Computed values

With DFT (r2SCAN), we obtain for SrMg$_2$V$_2$O$_8$ [I4$_1$cd] a vib. free energy (50 K) of 74 meV atom⁻¹, a vib. free energy (100 K) of 72 meV atom⁻¹, a vib. free energy (200 K) of 64 meV atom⁻¹, a vib. free energy (298 K) of 48 meV atom⁻¹, a vib. free energy (600 K) of -34 meV atom⁻¹ and a vib. free energy (1000 K) of -198 meV atom⁻¹. Calculations on SrCa$_2$SnS$_4$ [P2/m] with r2SCAN+rVV10 yield a 5s-projected electron count per Sn site in the occupied bands of 1.9, an occupied Sn 5s band centre relative to the VBM of -5.20 eV, a 5p-projected electron count per Sn site in the occupied bands of 1.6, a 3p-projected electron count per S site in the occupied bands of 5.2 and an occupied S 3p band centre relative to the VBM of -2.45 eV. Calculations on substitutional magnesium on the gallium site in InGaO$_3$ [R$\bar{3}$] (in the growth regime where the defect forms most readily) with r2SCAN with HSE06 band edges (remark: further charges may be stable) yield an energy of defect formation with the Fermi level at the gap centre of 1.49 eV. Calculations on SrRhAlSi$_2$ [I$\bar{4}$m2] with DFT (r2SCAN) yield a C$_{11}$ of 173 GPa, a C$_{12}$ of 64.7 GPa, a C$_{13}$ of 64.2 GPa, a C$_{33}$ of 177 GPa, a C$_{44}$ of 77.1 GPa and a C$_{66}$ of 53.1 GPa. With DFT (r2SCAN), we obtain for the (0001) surface of CaNi$_2$Zn$_3$ [P6/mmm] (non-spin-polarized) a specific surface energy of 1.39 J m-2. Calculations on PtS2 [R-3m] with r2SCAN+rVV10 yield an E$_{coh}$ with spin-orbit coupling of 4.34 eV per atom. When PtS2 (P-3m1) is measured, the cohesive energy is 4.25 eV per atom (heats of formation). With DFT (r2SCAN), we obtain for Ir$_3$Cu [R$\bar{3}$m] a TCR at 300 K of 0.36 % per K, a ρ(77 K) of 1.0 μΩ-cm, a resistivity of a 8 nm nanowire along the most favorable of the three axes at 300 K of 11 μΩ-cm, a current-weighted electron mean free path at 300 K of 9.7 nm, a Drude relaxation time at 300 K of 12 fs and a κ$_e$ (Wiedemann–Franz, 300 K) of 110 W/(m·K). Calculations on the (01-15) surface of Sr3Mn2O8 [R-3m] (ending in O over 2 O, from the bulk band edges) with hybrid DFT (HSE06) yield an E$_{vac}$ − E$_{VBM}$ of 6.93 eV. Calculations on TaV$_2$Se$_2$S$_4$ [P3m1] with r2SCAN+rVV10 yield a net magnetic moment μ of 0.09 μ_B/atom. Calculations on K$_2$BaZn$_2$O$_4$ [C2/m] with DFT (r2SCAN) yield an energy above the convex hull of 49 meV atom⁻¹, an E$_{coh}$ per atom of 3.79 eV per atom and a crystallographic density D$_x$ of 4.20 g/cc. With DFT (r2SCAN), we obtain for AmTaN$_3$ [Pnma] a formation energy of -1.17 eV per atom. With DFT (r2SCAN), we obtain for Ta$_3$VW$_2$ [P4/mmm] a V-projected spin moment magnitude from a calculation with spin-orbit coupling of 1.54 μB. With r2SCAN+U+rVV10, we obtain for TiVCl$_6$ [P$\bar{3}$1m] a calculated smallest valence-to-conduction band separation at the same k-point of 0.99 eV. Calculations on Rb2LiNiF6 [Fm-3m] (no spin) with r2SCAN-L (remark: doubtful: it includes the strain energy of another functional's geometry) yield an energy with respect to the ferromagnetically initialized state of 374.8 meV per Ni atom. Calculations on BaPb$_2$Cl$_6$ [P$\bar{3}$1m] with hybrid DFT (HSE06) yield a calculated smallest valence-to-conduction band separation at the same k-point of 4.56 eV, a bandgap calculated with spin–orbit coupling (SOC) of 3.93 eV and a calculated smallest same-k valence-to-conduction gap with SOC of 3.93 eV. With DFT (r2SCAN), we obtain for Sr$_2$Pd$_4$AuAs$_3$ [P$\bar{4}$m2] a ρλ along the worst axis of 31.2 ×10⁻¹⁶ Ω m². Calculations on chalcopyrite AgGaS$_2$ with PBE+D3 (remark: the highest polar mode's) yield a TO phonon frequency at Γ of 356 1/cm. With HSE06 with spin–orbit coupling, we obtain for holes in KSb(PO4)2 [R-3] a thermopower S with 1e+18 carriers/cm³ at 900 K of 838 uV/K, a thermopower S with 1e+19 carriers/cm³ at 900 K of 639 uV/K, a thermopower S with 1e+20 carriers/cm³ at 900 K of 441 uV/K and a thermopower S with 1e+21 carriers/cm³ at 900 K of 243 uV/K. With DFT (r2SCAN), we obtain for ScPd$_3$Zn$_2$ [Cmmm] a ρλ along the worst axis of 40.4 ×10⁻¹⁶ Ω m². With DFT (r2SCAN), we obtain for NaPtAgGe$_2$ [I$\bar{4}$m2] a lowest ω$_{opt}$(Γ) (< 0 if imaginary) of 47.71 1/cm. With DFT (r2SCAN), we obtain for Sc$_4$Pd$_2$Cu [R$\bar{3}$m] an abs(C$_Q$) for Cu of 1.18 MHz and a frequency of the uppermost Cu NQR line of 0.590 MHz. With DFT (r2SCAN), we obtain for Ag$_5$AuF$_8$ [I$\bar{4}$] an in-plane (ab) hole effective mass of 7.0 m_0 and a c-axis hole effective mass of 7.3 m_0. Calculations on substitutional phosphorus on the nitrogen site in Si$_2$(CN$_2$)N$_2$ [Aea2] (Wyckoff 8b, (x, y, z) = (0.03, 0.09, 0.06)) with hybrid DFT (HSE06) yield a (2+/+) double donor level above the valence band of 1.03 eV, a (2+/+) double donor level below the conduction band of 4.76 eV, a (+/0) donor level above the valence band of 1.16 eV and a (+/0) donor level below the conduction band of 4.63 eV. With DFT (r2SCAN), we obtain for Nb$_4$PdAg [Cmmm] a cell volume per atom of 17.1 Å3/atom.